Simulation summary

With PBEsol, we obtain for monoclinic Bi<sub>2</sub>Fr<sub>2</sub>Ga<sub>2</sub>O (C2/m, monoclinic) a G<sub>H</sub> of 12.86 GPa, a polycrystalline Young's modulus (Hill) of 32.30 GPa, a ν<sub>VRH</sub> of 0.256, a longitudinal wave velocity of the polycrystalline aggregate of 2.283 km/s, a polycrystalline shear wave velocity of 1.308 km/s and an elastic Debye temperature θ<sub>D</sub> of 136.0 K.
Calculations on an As substitutional on S in orthorhombic HfS<sub>3</sub> (Cmcm, orthorhombic) (Wyckoff site 8g, x = 0.2, y = 0.91, z = 0.25) with HSE06 yield an acceptor level (0/-1) above E<sub>v</sub> of 1.25 eV and an acceptor level (0/-1) below E<sub>c</sub> of 0.54 eV.